Calculated properties

Mn2CoPt5 in Pbam / DFT (r2SCAN) / 3d orbital population per Mn atom (occupied states): 5.5 / manganese 3d band centre (filled states only, Fermi level at zero): -2.91 eV / 3d orbital population per Co atom (occupied states): 7.6 / cobalt 3d band centre (filled states only, Fermi level at zero): -2.58 eV / 5d orbital population per Pt atom (occupied states): 9.0 / platinum 5d band centre (filled states only, Fermi level at zero): -3.49 eV
Zr₂VN₂ (zirconium vanadium nitride) in C2/m, #12 / DFT (r2SCAN) / 4d orbital population per Zr atom (occupied states): 2.6 / zirconium 4d band centre (filled states only, Fermi level at zero): -3.16 eV / 3d orbital population per V atom (occupied states): 3.7 / vanadium 3d band centre (filled states only, Fermi level at zero): -2.10 eV / 2p orbital population per N atom (occupied states): 4.1 / nitrogen 2p band centre (filled states only, Fermi level at zero): -5.35 eV
Y2Hf3Ge4 in P41212 / DFT (r2SCAN) / 4p orbital population per Ge atom (occupied states): 3.0 / germanium 4p band centre (filled states only, Fermi level at zero): -2.82 eV
CuAu₄Si (copper gold silicide) in P1̄, #2 / DFT (r2SCAN) / 3d orbital population per Cu atom (occupied states): 9.8 / copper 3d band centre (filled states only, Fermi level at zero): -2.58 eV / 5d orbital population per Au atom (occupied states): 9.7 / gold 5d band centre (filled states only, Fermi level at zero): -4.89 eV / 3p orbital population per Si atom (occupied states): 3.1 / silicon 3p band centre (filled states only, Fermi level at zero): -4.68 eV
CuInMo2O8 in C2/c / DFT (r2SCAN) / 3d orbital population per Cu atom (occupied states): 9.5 / DOS-weighted average of E − E_VBM over occupied Cu 3d states: -1.07 eV / 5s orbital population per In atom (occupied states): 0.5 / DOS-weighted average of E − E_VBM over occupied In 5s states: -7.37 eV / 5p orbital population per In atom (occupied states): 0.7 / DOS-weighted average of E − E_VBM over occupied In 5p states: -6.01 eV
intermetallic TiAl₃ in P6₃/mmc, #194 / DFT (r2SCAN) / 3d orbital population per Ti atom (occupied states): 3.2 / titanium 3d band centre (filled states only, Fermi level at zero): -1.95 eV / 3p orbital population per Al atom (occupied states): 2.2 / aluminum 3p band centre (filled states only, Fermi level at zero): -4.18 eV
intermetallic Zr₂Ta₃Fe in R3̄m, #166 / DFT (r2SCAN) / 4d orbital population per Zr atom (occupied states): 3.0 / zirconium 4d band centre (filled states only, Fermi level at zero): -1.43 eV / 5d orbital population per Ta atom (occupied states): 4.1 / tantalum 5d band centre (filled states only, Fermi level at zero): -1.76 eV / 3d orbital population per Fe atom (occupied states): 6.8 / iron 3d band centre (filled states only, Fermi level at zero): -1.97 eV
Cs₂Zn₅(HPO₄)₆·4H₂O in P1̄, #2 / r2SCAN+rVV10 / 5p orbital population per Cs atom (occupied states): 6.0 / DOS-weighted average of E − E_VBM over occupied Cs 5p states: -5.70 eV / 3d orbital population per Zn atom (occupied states): 9.9 / DOS-weighted average of E − E_VBM over occupied Zn 3d states: -3.54 eV / 1s orbital population per H atom (occupied states): 0.4 / DOS-weighted average of E − E_VBM over occupied H 1s states: -7.11 eV